Simulation summary

DFT (r2SCAN) gives magnesium tantalum oxide (Mg3Ta6O11) in P-3m1 (T = 600 K) a cutoff frequency for 50% of the phonon heat transport in 100 nm grains of 74 cm-1 and a cutoff frequency for 90% of the phonon heat transport in 100 nm grains of 217 cm-1.